Zr(O₂)(SO₄) (Pnma, orthorhombic) by r2SCAN meta-GGA → D_calc 3.28 g/cm3
HfSn₃O₈ (Pm, monoclinic), lattice fixed to that of HfTi₃O₈ by GGA-PBEsol (remark: without LO-TO splitting) → highest optical phonon frequency at Γ 872 1/cm
Ca₄PtZn (C2/c, monoclinic) by r2SCAN meta-GGA → imaginary part of the dielectric constant due to interband transitions at 0.5 eV 84, imaginary part of the dielectric constant due to interband transitions at 0.75 eV 58, imaginary part of the dielectric constant due to interband transitions at 1 eV 32, imaginary part of the dielectric constant due to interband transitions at 1.25 eV 21, imaginary part of the dielectric constant due to interband transitions at 1.5 eV 14, imaginary part of the dielectric constant due to interband transitions at 2 eV 7.6
CdBeSe₂ (Pna2₁, orthorhombic), F_Se, 4a position with (x, y, z) = (0.11, 0.15, 0.6) by r2SCAN with HSE06 band edges → (+/−) charge transition level above the VBM 1.77 eV, (+/−) charge transition level below the CBM 1.04 eV